DFT results

Crystal & Symmetry & Method & Unit cell volume (hexagonal axes, Z = 3) [Å³] \\
\hline
Y4V3SnO14 & R-3m & PBE+U & 797.9 \\